hexagonal Ge1 Ru6 Si2 (P6̄2m, hexagonal) by r²SCAN => cell volume per atom 13.7 Å3/atom
AlAsSiS (P3m1), -1% biaxial strain in the (0001) plane by optB88-vdW => hole effective mass mh* harmonically averaged over directions 0.569 m_e
C6H16Br4CuN2 (P-1) by r2SCAN+rVV10 => 2p orbital population per N atom (occupied states) 3.5, centre of gravity of the occupied N 2p states with respect to the top of the valence band -7.92 eV, 1s orbital population per H atom (occupied states) 0.6, centre of gravity of the occupied H 1s states with respect to the top of the valence band -5.61 eV, 3d orbital population per Cu atom (occupied states) 9.4, centre of gravity of the occupied Cu 3d states with respect to the top of the valence band -1.98 eV
orthorhombic Au1 Pt2 Ti1 (Pmmn, orthorhombic) by r²SCAN => calculated Eg^SOC 0.00 eV
orthorhombic Br1 Cl1 Sn1 (Pnma, orthorhombic) by r2SCAN+rVV10 => frequency-pressure slope of the highest phonon mode -2.9 cm-1/GPa, mode Grüneisen parameter of the highest-frequency phonon -0.22, minimum mode Grüneisen parameter γ_min (ω ≥ 50 cm-1) -0.63, bulk modulus (K) 17 GPa
monoclinic Ge1 Sc2 Te4 (C2/m, monoclinic), Zr substituting for Sc (Zr_Sc) by r2SCAN+rVV10 with HSE06 band edges => N_unpaired (q = +1) 0.00, N_unpaired (q = 0) 1
tetragonal Au4 Ho1(121) surface (I4/m, tetragonal), Au4 Ho1-terminated, with Au4 Ho1 beneath by r²SCAN => mean in-plane tensile surface stress 2.6 N/m
orthorhombic Li1 Mn1 Pa1 S4 (Imma, orthorhombic) by r²SCAN => TN 37 K, magnetic ordering temperature in the mean-field approximation 51 K, Curie–Weiss θ -67 K, bandwidth of spin-wave excitations 5.5 meV, maximum spin wave speed c_max 3.7 km s⁻¹, lowest spin-wave speed c_min 2.9 km s⁻¹